{"compound": "monoclinic Sc₃Al₆Si₂", "space_group": "C2/m, No. 12", "method": "DFT-PBE", "magnetization M [μ_B/atom]": 0.00}
{"compound": "tetragonal LiIn₂SbTe₂", "space_group": "I-4m2, No. 119", "method": "DFT-r2SCAN", "magnetization M [μ_B/atom]": 0.00}
{"compound": "trigonal MgBe₂As₂", "space_group": "P-3m1, No. 164", "method": "r²SCAN+rVV10", "magnetization M [μ_B/atom]": 0.00}
{"compound": "orthorhombic Rb₂AuBi", "space_group": "Cmcm, No. 63", "method": "DFT-HSE06", "magnetization M [μ_B/atom]": 0.00}
{"compound": "orthorhombic CdClF", "space_group": "Pmn2₁, No. 31", "method": "DFT-r2SCAN", "magnetization M [μ_B/atom]": 0.00}
{"compound": "hexagonal YMgPd", "space_group": "P-62m, No. 189", "method": "DFT-PBE", "magnetization M [μ_B/atom]": 0.00}
{"compound": "monoclinic Sr₂ZnF₆", "space_group": "C2/c, No. 15", "method": "DFT-r2SCAN", "magnetization M [μ_B/atom]": 0.00}
{"compound": "CsKPa2Se6", "space_group": "P-6m2", "method": "r²SCAN+rVV10", "magnetization M [μ_B/atom]": 0.00}
{"compound": "TiP2", "space_group": "Pnma", "method": "DFT-r2SCAN", "magnetization M [μ_B/atom]": 0.00}
{"compound": "trigonal Cd₃Ti₄S₈Cl₆", "space_group": "P-3, No. 147", "method": "r²SCAN+D4", "magnetization M [μ_B/atom]": 0.00}
{"compound": "trigonal Ca₂ThBr₆", "space_group": "P3m1, No. 156", "method": "r²SCAN+rVV10", "magnetization M [μ_B/atom]": 0.00}
{"compound": "tetragonal NaVN₂", "space_group": "P4/nmm, No. 129", "method": "r²SCAN+rVV10", "magnetization M [μ_B/atom]": 0.00}
{"compound": "tetragonal Pt₅AgSi", "space_group": "P4/mmm, No. 123", "method": "DFT-r2SCAN", "magnetization M [μ_B/atom]": 0.00}
{"compound": "TcBe2", "space_group": "P63/mmc", "method": "DFT-PBE", "magnetization M [μ_B/atom]": 0.00}
{"compound": "CaMgZn4", "space_group": "F-43m", "method": "DFT-r2SCAN", "magnetization M [μ_B/atom]": 0.00}
{"compound": "SrP2N4", "space_group": "P21", "method": "DFT-r2SCAN", "magnetization M [μ_B/atom]": 0.00}
{"compound": "orthorhombic Pd₆Be", "space_group": "I222, No. 23", "method": "DFT-r2SCAN", "magnetization M [μ_B/atom]": 0.00}
{"compound": "trigonal Sr₂Bi₂Te₅", "space_group": "P-3m1, No. 164", "method": "r²SCAN+rVV10", "magnetization M [μ_B/atom]": 0.00}
{"compound": "MgGa2", "space_group": "P6/mmm", "method": "DFT-r2SCAN", "magnetization M [μ_B/atom]": 0.00}
{"compound": "rhombohedral CsOH", "space_group": "R3m, No. 160", "method": "DFT-r2SCAN", "magnetization M [μ_B/atom]": 0.00}
{"compound": "LiMoO3", "space_group": "R3c", "method": "DFT-PBEsol", "magnetization M [μ_B/atom]": 0.00}
{"compound": "BeB2C2", "space_group": "Pmc21", "method": "DFT-r2SCAN", "magnetization M [μ_B/atom]": 0.00}
{"compound": "RbKAu4", "space_group": "Cmcm", "method": "r²SCAN+rVV10", "magnetization M [μ_B/atom]": 0.00}
{"compound": "Nb2MoAu", "space_group": "Ama2", "method": "DFT-r2SCAN", "magnetization M [μ_B/atom]": 0.00}